DFT results

According to r²SCAN+rVV10, Bi3SbS6 (P21/m) has a unit cell volume (Z = 2) of 519.0 Å³.